Calculated properties

r²SCAN+U run on Mn2HF3 [P42/m] finished: unit cell volume (Z = 4) = 295.9 Å³
PET-OMat-S (machine-learned potential) run on ZnGa2S4 (zinc thiogallate) [Fd-3m, No. 227] finished: cell volume (Z = 8) = 1073 Å³
r²SCAN run on Ba2In2AsP [Pmn21] finished: unit cell volume = 375.8 Å³, number of formula units Z = 2
r²SCAN run on SrP3 (strontium phosphide) [C2/m, No. 12] finished: unit-cell volume (Z = 4) = 356.5 Å³, volume per atom = 22.28 Å³
CHGNet 0.3.0 (machine-learned potential) run on AlTaO4 [P2/c] finished: cell volume (Z = 2) = 124.0 Å³
optB88-vdW run on Zn4SbAs [P4mm, No. 99] finished: unit cell volume (6 atoms) = 113.4 Å³
r²SCAN+rVV10 run on Rb3Bi3USe8 [R-3m] finished: cell volume (hexagonal axes) = 1503 Å³, number of atoms in the cell = 45, volume per atom = 33.40 Å³
GGA-PBEsol run on intermetallic AlFeCo2 [P4/mmm, No. 123] finished: unit-cell volume = 44.49 Å³, number of atoms in the cell = 4, volume per atom = 11.12 Å³
revTPSS run on Pd3Pb [Pm-3m] finished: volume of the unit cell (4 atoms) = 65.76 Å³, volume per atom = 16.44 Å³
r²SCAN run on trippkeite (copper(II) metaarsenite) finished: unit cell volume (28 atoms) = 418.0 Å³
HSE03 run on FrOsF6 [R-3m] finished: volume of the unit cell (hexagonal axes) = 498.8 Å³, number of formula units Z = 3
GGA-PBEsol run on intermetallic DyCoSn [Pnma, No. 62] finished: unit cell volume (Z = 4) = 232.2 Å³
r²SCAN+rVV10 run on tetragonal silver cadmium iodide [I-42m, No. 121] finished: unit-cell volume = 512.8 Å³, number of formula units Z = 2
r²SCAN+rVV10 run on Sn8SeS7 [R3, No. 146] finished: unit cell volume (hexagonal axes, 48 atoms) = 1260 Å³
r²SCAN+D4 run on Hg2SCN [P-1, No. 2] finished: unit cell volume = 217.5 Å³, number of atoms in the cell = 10, volume per atom = 21.75 Å³
MACE-MPA-0 (machine-learned potential) run on Zr4CN3 [Cmmm, No. 65] finished: unit cell volume (16 atoms) = 198.2 Å³
r²SCAN+SOC run on MgY2ScC (magnesium yttrium scandium carbide) [P4/mmm, No. 123] finished: cell volume = 115.2 Å³, number of formula units Z = 1, volume per atom = 23.03 Å³
PET-OMat-S (machine-learned potential) run on Li2BiVS6 (lithium bismuth vanadium sulfide) [R-3, No. 148] finished: unit cell volume (hexagonal axes, Z = 3) = 604.3 Å³
PET-OMat-S (machine-learned potential) run on In4PAsSb2 [I-4, No. 82] finished: unit cell volume = 511.8 Å³, number of formula units Z = 2, volume per atom = 31.99 Å³
PET-OMAD-S (machine-learned potential) run on intermetallic NbPt [R-3m, No. 166] finished: volume of the unit cell (hexagonal axes) = 96.48 Å³, number of atoms in the cell = 6
MACE-MPA-0 (machine-learned potential) run on intermetallic Co2PdPtFe8 [C2/m, No. 12] finished: conventional cell volume = 302.2 Å³, number of atoms in the cell = 24, volume per atom = 12.59 Å³
r²SCAN run on EuAsO2I [Cmcm, No. 63] finished: cell volume V = 411.6 Å³, number of formula units Z = 4
PET-OMat-S (machine-learned potential) run on CuZr2 [I4/mmm] finished: cell volume V (6 atoms) = 116.5 Å³
MACE-MPA-0 (machine-learned potential) run on CuAgAs2N4 [I-4] finished: unit-cell volume = 198.8 Å³, number of formula units Z = 2
r²SCAN+rVV10 run on AgPtSe4 (silver platinum selenide) [Imma, No. 74] finished: unit cell volume (24 atoms) = 574.8 Å³, volume per atom = 23.95 Å³
optB86b-vdW run on intermetallic Zr2FeCu3 [R-3m, No. 166] (remark: doubtful) finished: unit cell volume (hexagonal axes) = 260.5 Å³, number of formula units Z = 3
SCAN+rVV10 run on TeO2 (tellurium dioxide) [Pmc2_1, No. 26] finished: cell volume V = 178.7 Å³, number of formula units Z = 4
r²SCAN run on Ni5Al3Ge2 [Cmcm] finished: unit cell volume = 506.8 Å³, number of formula units Z = 4, volume per atom = 12.67 Å³
GGA-PBEsol run on Zr3ReIn2 [P4/mmm] finished: cell volume V = 121.8 Å³, number of formula units Z = 1
r²SCAN run on Sc2TaNbO8 (scandium tantalum niobium oxide) [Immm, No. 71] finished: cell volume = 286.4 Å³, number of atoms in the cell = 24, volume per atom = 11.93 Å³
r²SCANh run on Li2Cr2B4O9(OH)3 [P1, No. 1] finished: unit cell volume = 166.5 Å³, number of formula units Z = 1, volume per atom = 7.240 Å³
BEEF-vdW run on Mg2Sc2S3Te2 [P-3m1, No. 164] finished: cell volume = 246.1 Å³, number of formula units Z = 1, volume per atom = 27.35 Å³